DFT results

formula  space group  method  result
delafossite CuYO2  R-3m, rhombohedral  GGA-PBE  volume of the conventional unit cell (hexagonal axes, 12 atoms) 188.8 Å³
YBiO4  C2/c  r²SCAN+rVV10  volume of the conventional unit cell (Z = 4) 313.2 Å³; volume per atom 13.05 Å³
AcIrI  R-3m, rhombohedral  rev-vdW-DF2  volume of the conventional unit cell (hexagonal axes) 609.5 Å³; number of atoms in the cell 18
quadruple perovskite PrCu3Mn4O12  Im-3  r²SCAN+U  volume of the conventional unit cell (Z = 2) 390.0 Å³
YNi4P2  P42/mnm  GGA-PBEsol  volume of the conventional unit cell 175.0 Å³; number of atoms in the cell 14; volume per atom 12.50 Å³
CaCu4In  F-43m, cubic  SevenNet-0 (machine-learned potential)  volume of the conventional unit cell 382.6 Å³; number of formula units Z 4
Pb5S3Te2  R-3m, rhombohedral  vdW-DF-cx  volume of the conventional unit cell (hexagonal axes) 882.9 Å³; number of formula units Z 3; volume per atom 29.43 Å³
KBrCl4  I4/mcm, tetragonal  r²SCAN+rVV10  volume of the conventional unit cell 692.2 Å³; number of formula units Z 4
Zr6PdN  P-1, triclinic  r²SCAN  volume of the conventional unit cell (Z = 1) 157.6 Å³
KFeMoO5  Ima2, orthorhombic  r²SCAN+U  volume of the conventional unit cell (32 atoms) 524.2 Å³; volume per atom 16.38 Å³
NaFeSe2  C2221, orthorhombic  GGA-PBEsol  volume of the conventional unit cell 763.3 Å³; number of atoms in the cell 32; volume per atom 23.85 Å³
Ni3GaSi5  Imm2, orthorhombic  GGA-PBEsol  volume of the conventional unit cell (18 atoms) 236.9 Å³